Computed values

crystal	symmetry	functional	nearest neighbours (Ca–Au) [Å]	nearest neighbours (Ca–In) [Å]
orthorhombic Ca₆AuIn₅	#65	r2SCAN meta-GGA	3.18	3.22